{"formula": "trigonal SnCuSb", "sg": "P3m1", "xc": "DFT-LDA", "density of states within about 0.4 eV of the Fermi level [states/eV per atom]": 0.422}
{"formula": "hexagonal VMoNb2S8", "sg": "P-6m2", "case": "Sb incorporated on the S sublattice (site 1 of 4), 3.12% Sb", "xc": "r2SCAN meta-GGA", "density of states within about 0.4 eV of the Fermi level [states/eV per atom]": 0.331, "spin polarisation near the Fermi level [%]": -20.07, "net spin moment of the cell [μB]": 7.018, "largest spin moment on one atom [μB]": 1.000}